DFT results

Calculations on a neutral O-site vacancy in orthorhombic Ba5 O10 Ta2 (Cmc2₁) (Wyckoff position 4a at (0, 0.07, 0.13), O-rich limit) with r²SCAN (remark: Another defect let the crystal relax to a form that is 3 meV per atom lower, so the crystal is unstable at 0 K) yield a formation energy without structural relaxation of 5.75 eV and a change in net magnetic moment of 0.0 μB. With r2SCAN+rVV10, we obtain for a neutral Te-site vacancy in NiAs-type manganese telluride (Te-rich) a formation energy without structural relaxation of 3.71 eV and a change in net magnetic moment of 0.0 μB. Calculations on a neutral Sr-site vacancy in orthorhombic Ac1 Al3 O7 Sr1 (Cmm2) (Sr-rich) with r²SCAN yield a formation energy without structural relaxation of 11.81 eV and a change in net magnetic moment of 2 μB. Calculations on a neutral Al-site vacancy in A15 triniobium aluminide (Al-rich) with r²SCAN yield a formation energy without structural relaxation of 4.05 eV and a change in net magnetic moment of 0.0 μB. Calculations on a neutral K-site vacancy in triclinic Al1 H4 K1 O14 P4 (P-1) (K-rich) with r2SCAN+rVV10 yield a formation energy without structural relaxation of 6.73 eV and a change in net magnetic moment of 1 μB. Calculations on a neutral O vacancy in Cu(NO3)2 (Pmn21) (site 2a at 0 0.67 0.6, O-rich) with r²SCAN yield a formation energy without structural relaxation of 1.02 eV and a change in net magnetic moment of 0.0 μB. Calculations on a neutral O vacancy in Sn3GeO8 (Immm) (site 4h at 0 0.2 0.5, O-rich) with r²SCAN yield a formation energy without structural relaxation of 4.64 eV and a change in net magnetic moment of 0.0 μB. With r2SCAN+U, we obtain for a neutral O-site vacancy in paramontroseite vanadium dioxide (4c position, (x, y, z) = (0.47, 0.25, 0.71), oxygen-rich environment) (remark: Another defect let the crystal relax to a form that is 4 meV per atom lower, so the crystal may be unstable, though in a metal so small a gain may come from the sampling of k-points) a formation energy without structural relaxation of 4.30 eV and a change in net magnetic moment of 2 μB.